Simulation summary

hybrid DFT (HSE06) predicts that triclinic C7H11ClN2O2S (P-1) has a theoretical Eg (direct) of 4.34 eV and a theoretical band gap with SOC of 4.31 eV.
hybrid DFT (HSE06) gives monoclinic cadmium beryllium fluoride CdBe2F6 (C2/c) a theoretical Eg (direct) of 7.57 eV and a theoretical band gap with SOC of 7.33 eV.
hybrid DFT (HSE06) predicts that tetragonal CsAuBr3 perovskite (I4/mmm) has a theoretical Eg (direct) of 0.79 eV. Experimentally, it has a band gap of 1.6 eV.
hybrid DFT (HSE06) gives 2H-SrNiO3 a theoretical Eg (direct) of 3.20 eV and a theoretical band gap with SOC of 3.02 eV.
hybrid DFT (HSE06) predicts that monoclinic rubidium beryllium arsenide RbBeAs (C2/m) has a theoretical Eg (direct) of 2.27 eV and a theoretical band gap with SOC of 2.25 eV.
DFT (r2SCAN) predicts that Cd2PCl2 (P21/c) has a theoretical Eg (direct) of 1.92 eV.
hybrid DFT (HSE06) predicts that Rb5AsSe4Cl2 (Amm2) has a theoretical Eg (direct) of 2.35 eV and a theoretical band gap with SOC of 2.34 eV.
hybrid DFT (HSE06) predicts that monoclinic sodium molybdenum fluoride Na3MoF6 (P21/c) has a theoretical Eg (direct) of 4.47 eV.
hybrid DFT (HSE06) gives rhombohedral sodium thallium silver chloride Na2TlAgCl6 (R3) a theoretical Eg (direct) of 1.99 eV, a theoretical band gap with SOC of 1.97 eV and a theoretical SOC-corrected minimum direct gap of 1.97 eV.
hybrid DFT (HSE06) gives hexagonal cesium magnesium iodide CsMgI3 (P63/mmc) a theoretical Eg (direct) of 4.18 eV. When it is measured, the band gap is 4.8 eV (CsNiCl3 type, approximate value).
hybrid DFT (HSE06) gives Ce2MgN2Se2 (C2/m) a theoretical Eg (direct) of 1.66 eV and a theoretical band gap with SOC of 1.57 eV.
hybrid DFT (HSE06) gives Np(SO4)2 (C2/m) a theoretical Eg (direct) of 3.35 eV.